SnSi₃ (Pmmn) | AM05 | cell volume: 186.1 Å³ | number of atoms in the cell: 8 | volume per atom: 23.26 Å³